First-principles data

Compound  Space group  Case  Theory  Remark  Result
Hg4BiSe2Cl5  P21/c, #14  -  r²SCAN+rVV10 shifted to the HSE06 gap  -  refractive index at 589 nm (along b) 2.39; refractive index at 589 nm (at 6° from c) 2.51; refractive index at 589 nm (nearly perpendicular to the bc plane) 2.66
ordered ZrSe0.5S1.5  Imm2, #44  -  DFT-HSE06  -  calculated least direct gap 0.87 eV
BiPd4As  P21/m, #11  -  DFT-r2SCAN  -  colour CIELAB (L*) 79; colour CIELAB (a*) 0.00; colour CIELAB (b*) 3; colour CIELAB (C*) 3
uranyl chloride  Pnma, #62  N substituting for O (N(O)), multiplicity 4, Wyckoff letter c, fractional position 0.33, 0.25, 0.29  r²SCAN with HSE06 band edges  further charges may be stable  emission width at 300 K (electron capture at charge 0) 0.39 eV
YbNi4Cd  F-43m  (100) surface, ending in half a plane of Cd over 2 Ni  DFT-r2SCAN  -  work function 4.27 eV
SrTa2S5O  Cm  -  DFT-PBEsol  -  mean electron mass 0.76 electron masses
strontium trisulfide  P-421m, #113  holes  HSE06 + spin-orbit coupling  -  Seebeck coefficient at 300 K (doping 1e+18 per cm³) 707 μV/K; Seebeck coefficient at 300 K (doping 1e+19 per cm³) 509 μV/K; Seebeck coefficient at 300 K (doping 1e+20 per cm³) 314 μV/K; Seebeck coefficient at 300 K (doping 1e+21 per cm³) 145 μV/K
In2TlHg3Y3Mg3  Imm2, #44  -  DFT-HSE06  -  density of states within about 0.4 eV of the Fermi level 0.259 states/eV per atom
iron(II) tantalate  P42/mnm, #136  -  DFT-HSE06  -  calculated least direct gap 2.54 eV
MgCuAl3  P21/m  -  DFT-r2SCAN  -  energy of formation -0.08 eV per atom
Bi3Pd12Zr  P4/mmm, #123  -  DFT-r2SCAN  -  reflectance (450 nm) 59 %; reflectance (550 nm) 63 %; reflectance (633 nm) 62 %; reflectance (650 nm) 62 %
TaY3O7  P-1, #2  holes  r²SCAN + spin-orbit coupling  -  Seebeck coefficient at 600 K (doping 1e+18 per cm³) 782 μV/K; Seebeck coefficient at 600 K (doping 1e+19 per cm³) 584 μV/K; Seebeck coefficient at 600 K (doping 1e+20 per cm³) 386 μV/K; Seebeck coefficient at 600 K (doping 1e+21 per cm³) 194 μV/K
Pd12BaGe6  R-3m, #166  -  DFT-r2SCAN  -  mean Bader basin volume (Ba) 27.2 Å³; mean Bader basin volume (Pd) 18.3 Å³; mean Bader basin volume (Ge) 14.0 Å³
chromium arsenate  I41md, #109  neutral Cr vacancy defect (Vac(Cr))  r²SCAN+U  -  change of the net moment by a vacancy 2.06 μB
Ga2AuCuO4  P-6m2, #187  -  DFT-r2SCAN  -  refractive indices for light polarised (across c) 2.677; refractive indices for light polarised (along c) 2.257
alpha-lithium orthoborate  -  B vacancy defect (Vac(B)), at the allowed chemical potentials that minimize its formation energy  r²SCAN with HSE06 band edges  -  formation energy with Fermi level at valence band top (charge +2) 0.75 eV; formation energy with Fermi level at valence band top (charge +1) 1.10 eV; formation energy with Fermi level at valence band top (charge 0) 3.22 eV; formation energy with Fermi level at valence band top (charge -1) 5.94 eV; formation energy with Fermi level at valence band top (charge -2) 9.57 eV; formation energy with Fermi level at valence band top (charge -3) 13.57 eV